Computed values

Q: What does r2SCAN give for K2CdGeTe4 (#82)?
A: The wavenumber of the lowest-lying optical phonon at the Brillouin zone centre (negative if imaginary) is 27.17 1/cm, the average electronic part of the relative permittivity is 6.028 and the long-wavelength refractive index n_∞ averaged over polarisation directions is 2.455.

Task: estimate the r²SCAN+rVV10 result for Mn2VS3 (#8).
Answer: maximum on-site magnetic moment 4.02 μ_B, J_s 0.00 T and E(lowest non-FM order) − E(FM) -196 meV per magnetic atom

Task: estimate the r2SCAN result for Cu3Al3SeS5 (#157).
Answer: theoretical density 3.715 g/cm^3, avg. NN distance r_NN 2.238 Å, unit-cell parameter a 6.523 Å, c-axis lattice parameter 6.198 Å, average distance d_avg from Se to the 4 nearest atoms 2.366 Å and average distance d_avg from S to the 4 nearest atoms 2.306 Å

Q: What does r²SCAN with spin–orbit coupling give for Zr2CrPt (#123)?
A: The E_MCA is 0.10 meV per magnetic atom and the spin magnetization μ₀M is 0.11 T.